Formula, Symmetry, Case, Theory, Remark, Result
Rb2LiCdBr5, No. 36, -, r2SCAN+rVV10, -, electron band mass 0.45 m_0
CsCmS4, No. 125, -, r2SCAN+rVV10, -, absolute value of eQV_zz/h at the sulfur nucleus 43.0 MHz; highest nuclear quadrupole resonance frequency of sulfur 21.5 MHz
2H-MoSe2, No. 194, -, r2SCAN+rVV10, -, mean onsite force constant of the molybdenum atoms 353 N/m; mean onsite force constant of the selenium atoms 188 N/m
BiInSe3, No. 36, -, r²SCAN, -, refractive index for polarisation parallel to the a-axis 3.434; refractive index for polarisation parallel to the b-axis 2.898; index of refraction for c-polarized light 3.271
LuHf7NiRh4Ir3Bi8 (0001), No. 160, spin polarization neglected, r2SCAN+rVV10, may be polar, surface energy per unit area 1.83 J/m^2
TaFeRuGa, F-43m, at 600 K, r²SCAN, -, frequency at which the normalised accumulated lattice thermal conductivity reaches 50% 103 cm-1; frequency at which the normalised accumulated lattice thermal conductivity reaches 90% 209 cm-1
Sr10N4SeS3, No. 1, (010) in-plane biaxial strain of -3%, r2SCAN+D3(BJ), -, calculated lowest direct bandgap 1.320 eV
Mg6Se5S, No. 12, "Se self-interstitial (Se(i)), under the most favorable growth conditions for the defect", r2SCAN with HSE06 band edges, further charges may be stable, E_form at the VBM (q = -1) 5.85 eV
C15H7FO2, No. 2, -, r2SCAN+rVV10, -, energy above the hull (EAH) 262 meV atom⁻¹; cohesive energy 5.71 eV/atom; density 1.59 g/cm³
Ag5Sn3, No. 63, -, r²SCAN, -, avg. Bader vol. (Ag) 19.3 Å3; avg. Bader vol. (Sn) 23.3 Å3
Rb2SiTe2S, No. 2, -, r2SCAN+rVV10, -, principal EFG component Vzz at the Si site -2.29 ×10²¹ V/m²; asymmetry parameter η of the Si EFG tensor 0.93; principal EFG component Vzz at the S site -13.1 ×10²¹ V/m²; asymmetry parameter η of the S EFG tensor 0.50; absolute value of eQV_zz/h at the sulfur nucleus 22.0 MHz; highest nuclear quadrupole resonance frequency of sulfur 11.5 MHz
FeNb4C2S4, No. 10, -, r²SCAN, -, D(EF) 0.28 per eV per atom